| Crystal | Space group | Method | Intensity reflection coefficient at 450 nm [%] | Intensity reflection coefficient at 550 nm [%] | Intensity reflection coefficient at 633 nm [%] | Intensity reflection coefficient at 650 nm [%] |
|---|---|---|---|---|---|---|
| HfRh2Sn2 | Pmmn, #59 | r2SCAN | 45 | 43 | 46 | 47 |
| Au3Pd2Sn2 | C2/m, #12 | r2SCAN | 53 | 63 | 69 | 70 |
| NiPdPtZn | I-4m2 | r2SCAN | 63 | 63 | 61 | 61 |
| MgP4Ru6 | P-6m2, #187 | r2SCAN | 45 | 53 | 54 | 54 |